We ran DFT (r2SCAN) on AgGa2La4 (#166) and found that its mean La Bader volume is 27.8 Å3, its mean Ag Bader volume is 28.0 Å3 and its mean Ga Bader volume is 35.1 Å3. We ran r2SCAN+rVV10 on Cs2Se4W (#62) and found that its ΔE(VB1–VB2) is 0.00 eV. We ran r2SCAN+rVV10 with HSE06 band edges on a KLaO2(10-14)/MoO3(100) heterostructure and found that its valence band offset (KLaO2 relative to MoO3) is 2.24 eV and its conduction band offset (KLaO2 relative to MoO3) is 4.16 eV. When ClMoO4Tb (#12) is calculated with DFT (r2SCAN), the per-atom electron population of the occupied Cl(3p) states is 5.5 and the VBM-referenced center of mass of the occupied Cl 3p partial DOS is -1.03 eV. When GeKS4Tb (#4) is calculated with r2SCAN and r2SCAN+rVV10 (remark: signs depend on the cell's orientation), the EO coefficient r22 is -3.81 pm/V, the EO coefficient r32 is 1.17 pm/V, the EO coefficient r52 is -0.78 pm/V, the EO coefficient r43 is 0.62 pm/V, the EO coefficient r12 is 0.48 pm/V and the EO coefficient r61 is 0.27 pm/V. When Au3Pd2Y3 (#189) is calculated with DFT (r2SCAN), the elastic tensor component C11 is 150 GPa, the elastic tensor component C12 is 85.9 GPa, the elastic tensor component C13 is 76.2 GPa, the elastic tensor component C33 is 123 GPa and the elastic tensor component C44 is 38.3 GPa. We ran r2SCAN+rVV10 on NiPSe3 (#12) and found that its interlayer slip barrier per unit area is 1.27 meV Å⁻² and its interlayer sliding barrier (at the harder gap if there are two) is 1.27 meV Å⁻². When Zr(10-10)/Nb3Se4(10-10) is calculated with r2SCAN+rVV10, the work of separation is 2.36 J m-2, the d_min (film–substrate) is 2.63 Å and the Φ(Zr) − Φ(Nb3Se4) is -1.11 eV.